Computed values

[PBE+D3(BJ)] tetragonal MgSn7O8 (I4mm): cell volume = 556.1 Å³, number of formula units Z = 2
[SevenNet-0 (machine-learned potential)] tetragonal Ca4PbO5 (I4): unit cell volume (Z = 2) = 301.5 Å³
[r2SCAN] hexagonal Zr4AuC2As (P-6m2): cell volume (Z = 1) = 134.1 Å³, volume per atom = 16.76 Å³
[PBE] trigonal Hf2SnS5 (P3m1): unit cell volume = 222.2 Å³, number of atoms in the cell = 8
[MACE-MPA-0 (machine-learned potential)] tetragonal MgZr2Rh (P4mm): volume of the unit cell (4 atoms) = 78.36 Å³, volume per atom = 19.59 Å³
[r2SCAN] Nb16Ni8C3 (R-3m): conventional cell volume (hexagonal axes) = 1174 Å³, number of formula units Z = 3, volume per atom = 14.50 Å³
[HSE06] tetragonal GeO2 (I4/m): cell volume V (Z = 8) = 271.6 Å³
[r2SCANh] monoclinic PbTiO3 (P2/c): cell volume V = 169.3 Å³, number of formula units Z = 2, volume per atom = 16.93 Å³
[PBE] NiAgIn (P63/mmc): volume of the conventional unit cell = 101.7 Å³, number of atoms in the cell = 6, volume per atom = 16.95 Å³
[PET-OMAD-S (machine-learned potential)] hexagonal CdV4GaC2 (P-6m2): unit cell volume (8 atoms) = 97.28 Å³, volume per atom = 12.16 Å³
[r2SCAN+rVV10] rhombohedral CaSn4Te5 (R-3m): cell volume V (hexagonal axes) = 960.6 Å³, number of formula units Z = 3, volume per atom = 32.02 Å³
[PBEsol] PdB2SiO6 (R-3): volume of the conventional unit cell (hexagonal axes, Z = 3) = 261.6 Å³, volume per atom = 8.720 Å³
[PET-OMAD-S (machine-learned potential)] trigonal In3P2As (P3m1): unit cell volume (6 atoms) = 157.9 Å³
[HISS] cubic MgHg3O4 (P-43m): unit cell volume = 125.2 Å³, number of formula units Z = 1
[MEAM (force field)] cubic Pd (Fm-3m): unit cell volume = 58.82 Å³, number of atoms in the cell = 4, volume per atom = 14.71 Å³
[Stillinger-Weber (force field)] trigonal Cd3ZnSe3Te (P3m1): unit-cell volume = 223.0 Å³, number of formula units Z = 1
[PET-OMat-S (machine-learned potential)] Ti2Nb2CoAl7 (Imm2): unit cell volume = 373.2 Å³, number of formula units Z = 2
[PBE] rhombohedral SiSn (R3m): cell volume V (hexagonal axes) = 832.1 Å³, number of formula units Z = 15
[MACE-MPA-0 (machine-learned potential)] hexagonal GdCd3 (P63/mmc): volume of the conventional unit cell (Z = 2) = 196.9 Å³
[LDA] Cu3Au-type PdCu3: cell volume (4 atoms) = 47.12 Å³
[HSE06] orthorhombic Cr5O12 (Pbcn): unit-cell volume = 819.4 Å³, number of atoms in the cell = 68, volume per atom = 12.05 Å³
[r2SCAN+SOC] orthorhombic ZrZnInAl (Pmmm): cell volume V = 73.32 Å³, number of atoms in the cell = 4
[GFN1-xTB (tight binding)] hexagonal ZrMo3S8 (P-6m2) (remark: doubtful: it relaxed to a cell whose proportions differ from the given one's by over 8%): unit cell volume (12 atoms) = 223.4 Å³
[PBEsol] orthorhombic Nb2ZrMoO8 (Pmm2): cell volume (12 atoms) = 122.5 Å³